Computed values

formula, symmetry, system, method, r2SCAN T_c for p-type doping of 0.05 holes per atom [K], r2SCAN superconducting transition temperature from anisotropic theory with 0.05 holes per atom [K], r2SCAN electron-phonon coupling constant λ at a doping of 0.05 holes per atom, "ω_log (r2SCAN, 0.05 holes/atom) [meV]"
In₂Ba₃Te₄, "P-3m1, trigonal", "carriers: holes, per-atom: 0.05", r2SCAN meta-GGA, 2.1, 2.1, 0.77, 4.5